First-principles data

1. tetragonal ErTiGe (P4/nmm): r2SCAN, harmonic, at constant volume harmonic heat capacity at 298 K by r2SCAN 70.8 J/(mol K)